Co₂NbSi₄Ti (P4̄m2, no. 115) by PBEsol (remark: doubtful: the average over energy may be far from the value at the Fermi level itself, and can even change the other way) -> density of states within about 0.2 eV of the Fermi level 0.742 states/eV per atom